DFT results

At the MACE-MPA-0 (machine-learned potential) level, CdNi2Ca (space group R-3m) shows a unit cell volume (hexagonal axes, Z = 3) of 242.0 Å³.
At the HSE06 hybrid DFT level, Ga3Mg6SiGe2 (space group C2) shows a unit cell volume (Z = 2) of 474.5 Å³.
At the r2SCAN meta-GGA level, Au6Ti (space group C2/m) shows a unit cell volume (Z = 22) of 2641 Å³.
According to r2SCAN meta-GGA, Co2LaGe2 (space group I4/mmm) has a unit cell volume of 170.0 Å³ and a number of atoms in the cell of 10.
At the MACE-MPA-0 (machine-learned potential) level, Pd4BaGe4 (space group I4/m) shows a unit cell volume of 362.1 Å³ and a number of formula units Z of 2.
At the r²SCAN+D3(BJ)-ATM level, InHgRbBr6 (space group P312) shows a unit cell volume (Z = 1) of 326.5 Å³.
At the HSE06 hybrid DFT level, Rb2SrMgBi2 (space group P-4m2) shows a unit cell volume of 250.5 Å³, a number of atoms in the cell of 6 and a volume per atom of 41.76 Å³.
According to r2SCAN meta-GGA, CuCo2Nb (space group Fm-3m) has a unit cell volume (Z = 4) of 194.9 Å³ and a volume per atom of 12.18 Å³.
According to r2SCAN meta-GGA, LiNiF4 (space group Cmmm) has a unit cell volume of 119.8 Å³ and a number of atoms in the cell of 12.
According to r2SCAN meta-GGA, Mn3O13P3 (space group P21/m) has a unit cell volume (Z = 2) of 449.2 Å³.
At the r2SCAN meta-GGA level, GaCoRuGe (space group F-43m) shows a unit cell volume (Z = 4) of 203.3 Å³ and a volume per atom of 12.70 Å³.
At the DFT (PBE) level, CuIr (space group Cmmm) shows a unit cell volume (4 atoms) of 54.90 Å³.